{"compound": "Sc5Ru4Ir", "space_group": "P4/mmm", "method": "r2SCAN", "K_0 [GPa]": 157}
{"compound": "Ca2PdNbO6", "space_group": "P2_1/m", "system": "T = 600 K", "method": "r2SCAN", "percentage ratio of third-order to harmonic forces under classical thermal sampling": 23, "Γ_4ph as a percentage of Γ_total for heat-carrying phonons": 15, "percentage of lattice thermal conductivity from wave-like tunnelling": 29}
{"compound": "TaV4W", "space_group": "F-43m", "method": "r2SCAN", "ε_1 at 633 nm": 11, "imaginary part of the relative permittivity at 633 nm": 42}
{"compound": "Tl2InNpI6", "space_group": "R3", "method": "r²SCAN+U", "minimum neptunium–iodine bond distance d_min [Å]": 3.13, "minimum indium–iodine bond distance d_min [Å]": 3.42, "minimum thallium–iodine bond distance d_min [Å]": 3.51}
{"compound": "SrCaCuO3", "space_group": "C2/m", "method": "r2SCAN", "per-axis rms displacement of Sr atoms from equilibrium at 298 K [Å]": 0.072, "per-axis rms displacement of Ca atoms from equilibrium at 298 K [Å]": 0.077, "per-axis rms displacement of Cu atoms from equilibrium at 298 K [Å]": 0.068, "per-axis rms displacement of O atoms from equilibrium at 298 K [Å]": 0.083}
{"compound": "double perovskite Sr2InTaO6", "system": "Pr_Sr center, defect formation energy minimized over growth conditions", "method": "r²SCAN with HSE06 band edges", "defect formation energy ΔH_D,q (q = +1, E_F = E_V) [eV]": -3.44, "defect formation energy ΔH_D,q (q = 0, E_F = E_V) [eV]": 1.64, "defect formation energy ΔH_D,q (q = -1, E_F = E_V) [eV]": 7.03}
{"compound": "Y2Rh2Ge", "space_group": "C2/c", "method": "r2SCAN", "C46 [GPa]": 10.5}
{"compound": "RbCu2HfCl8", "space_group": "P-1", "method": "r²SCAN+U+rVV10", "VBM-referenced center of mass of the occupied Cl 3p partial DOS [eV]": -2.74}
{"compound": "La6Ge2Te3Se", "space_group": "C2/m", "method": "r²SCAN+rVV10", "Drude plasma frequency [eV]": 3.08, "Fermi-surface rms average of v_F [×10⁵ m/s]": 5.58, "ρλ [×10⁻¹⁶ Ω m²]": 29.9, "lowest plasma frequency ω_p [eV]": 2.84, "plasma frequency along the direction where it is highest [eV]": 3.21, "best-axis ρλ [×10⁻¹⁶ Ω m²]": 27.6}
{"compound": "ZnNi9O10", "space_group": "P-1", "system": "at 600 K", "method": "r²SCAN+U", "lattice contribution to the thermal conductivity along a within one grain of size 100 nm [W/m-K]": 7.0, "lattice thermal conductivity along the b axis within a single 100 nm grain [W/m-K]": 6.7, "κ_L ∥ c (within one 100 nm grain) [W/m-K]": 6.6}
{"compound": "MgCdZn2Se4", "space_group": "Amm2", "method": "MACE-MPA-0 (machine-learned potential)", "frequency of the lowest Γ-point optical mode (negative values denote imaginary frequencies) [1/cm]": 38.20}
{"compound": "La6Ge3TeSe2", "space_group": "C2/m", "method": "r²SCAN+rVV10", "Drude plasma frequency [eV]": 1.02, "Fermi-surface rms average of v_F [×10⁵ m/s]": 3.26, "ρλ [×10⁻¹⁶ Ω m²]": 169, "lowest plasma frequency ω_p [eV]": 0.86, "plasma frequency along the direction where it is highest [eV]": 1.15, "best-axis ρλ [×10⁻¹⁶ Ω m²]": 142}
{"compound": "Ba2SeS", "space_group": "R-3m", "system": "S on Se's site", "method": "r²SCAN+rVV10 with HSE06 band edges", "remark": "Its formation energy is below zero at every Fermi level, so either the crystal takes up this defect in bulk, or a competing phase that would limit it isn't listed", "number of unpaired electrons in the +1 charge state": 1, "number of unpaired electrons in the 0 charge state": 0.00}
{"compound": "K3Y2ScS6", "space_group": "C2/m", "system": "at 300 K", "method": "r²SCAN+rVV10", "lattice contribution to the thermal conductivity along a within one grain of size 100 nm [W/m-K]": 3.5, "lattice thermal conductivity along the b axis within a single 100 nm grain [W/m-K]": 3.3, "κ_L ∥ c (within one 100 nm grain) [W/m-K]": 2.1}
{"compound": "AuV2Te6", "space_group": "C2/m", "method": "r²SCAN+rVV10", "principal component of the electric field gradient at the vanadium site [×10²¹ V/m²]": 1.61, "η_Q(V)": 0.33, "absolute value of eQV_zz/h at the vanadium nucleus [MHz]": 2.03, "highest nuclear quadrupole resonance frequency of vanadium [MHz]": 0.430}
{"compound": "CsLi2AlO3", "space_group": "Ama2", "method": "r2SCAN", "ρ [g cm⁻³]": 4.02, "signed distance to the hull of all other phases (positive above) [meV per atom]": 60, "cohesive energy (E_coh) [eV atom⁻¹]": 4.65}